Formula & Symmetry & Method & Result \\
\hline
Tl$_2$SHBr & P2$_1$/m & HSE06 & calculated smallest direct band-gap energy E$_g$,dir 2.37 eV; bandgap calculated with spin–orbit coupling (SOC) 2.13 eV; calculated SOC-corrected minimum direct gap 2.18 eV \\
LuKRb$_2$Cl$_6$ & Fm$\bar{3}$m & r2SCAN+rVV10 & calculated smallest direct band-gap energy E$_g$,dir 5.53 eV \\